Formula	Symmetry	System	Functional	Result
ZrTi₄In	Cmmm	-	r2SCAN	spectral width of the indefinite-permittivity range 0.00 eV; average interband dielectric loss factor ε″ over the 800–2500 nm band 42
Mn₂(CO₃)₃	P1	-	r2SCAN+U shifted to the HSE06 gap	n(589 nm) at 61° from c 1.78; RI at 589 nm (vibration direction 22° from a) 1.96; n(589 nm) at 37° from c 2.19
Sc4Pd2CuAu	R-3m	-	r2SCAN	nearest-neighbour bond length d(Sc–Pd) 2.79 Å; nearest-neighbour bond length d(Sc–Cu) 2.81 Å; nearest-neighbour bond length d(Sc–Au) 2.88 Å
GdIrAl₂	Cmcm	-	r2SCAN	B_0 98 GPa
Ce₂SbS₅Br	P2₁/c	-	HSE06	calculated band gap E_g 2.7 eV
YAlSe3	P21/c	temperature: 300	r2SCAN	lattice thermal conductivity along the c axis at 300 K (BTE, r2SCAN) 0.91 W m-1 K-1
AgCuIn2Te2Se2	C2	(001) surface	r2SCAN+rVV10	E_surf 0.5 J/m²
HfSeTe	I2₁2₁2₁	-	PBEsol	onset of the high-absorption region (α ≥ 10/μm) 1.774 eV; reflectance R at λ = 589 nm 33.97 %; refractive index at a wavelength of 589 nm 3.671; absorption index k at 589 nm 0.649; refractive index at a wavelength of 193 nm 1.714; absorption index k at 193 nm 1.364